{"formula": "Li(H2SeO3)(HSeO3)", "sg": "Pc, No. 7", "xc": "r²SCAN", "unit cell volume [Å³]": 259.7, "number of formula units Z": 2}
{"formula": "Ir2SnPb", "sg": "Amm2", "xc": "MACE-MPA-0 (machine-learned potential)", "unit cell volume (Z = 2) [Å³]": 166.6}
{"formula": "Co4NiIr5", "sg": "P2/m, No. 10", "xc": "r²SCAN", "unit cell volume [Å³]": 127.9, "number of formula units Z": 1}
{"formula": "MoSiP4", "sg": "R3m", "xc": "r²SCAN", "unit cell volume (hexagonal axes, Z = 3) [Å³]": 301.7}
{"formula": "Pb2HgO2Cl2", "sg": "C2/m", "xc": "DFT-LDA", "unit cell volume [Å³]": 282.2, "number of formula units Z": 2}
{"formula": "TiMo", "sg": "Pmmn", "xc": "GGA-PBEsol", "unit cell volume [Å³]": 125.4, "number of formula units Z": 4}
{"formula": "CaY6Te8", "sg": "Fm-3m, No. 225", "xc": "r2SCAN+rVV10", "unit cell volume (Z = 4) [Å³]": 1844}
{"formula": "cubic CrN", "xc": "DFT-LDA", "remark": "not the ground state; doubtful", "unit cell volume [Å³]": 64.27, "number of formula units Z": 4}